r2SCAN+rVV10 gives F-43m GaAs(110) on P63/mmc InGaO3(11-20) an ideal work of separation (W_sep) of 1.13 J/m2, a shortest nearest-neighbor distance across the interface of 1.83 Å and a potential step due to the interface dipole of 0.806 eV. r2SCAN+rVV10 predicts that Fr2PuBr6 [P-3m1] has a me*[001] of 8.1 m_e. r2SCAN+rVV10 predicts that tetragonal C12H36Cl2MoP4 [I-42m, #121] has a net magnetic moment μ of 0.04 μB/atom. r2SCAN predicts that cubic RhRu7Si8 [Pm-3m, #221] has a volume per atom of 12.4 Å³ per atom. r2SCAN+rVV10 predicts that CdCl2 on WSe2 has a binding energy per unit area of 12.4 meV Å⁻², an interlayer separation of 3.43 Å and an interface dipole barrier of -0.0501 eV. r2SCAN predicts that hexagonal RuScSi [P-62m, #189] has a Sc 3d orbital occupancy per atom of 1.9, a normalized first moment of the occupied Sc 3d projected density of states about EF of -2.40 eV, a Ru 4d orbital occupancy per atom of 7.4, a normalized first moment of the occupied Ru 4d projected density of states about EF of -2.68 eV, a Si 3p orbital occupancy per atom of 3.0 and a normalized first moment of the occupied Si 3p projected density of states about EF of -3.37 eV. r2SCAN gives monoclinic ZnCdW8 [C2/m, #12] a net magnetic moment μ of 0.00 μB/atom. r2SCAN+rVV10 predicts that amorphous silicon aluminum lanthanum oxide (Si0.77Al0.13La0.1O1.885) (remark: a learned potential made the glass; the cells have voids) has a volumetric mass density of 2.81 g cm⁻³.